DFT results

| formula | space group | theory | calculated ΔE_g (smallest vertical gap minus band gap, GLLB-SC) [eV] |
|---|---|---|---|
| I6OSr4 | P63mc | GLLB-SC | 0.00 |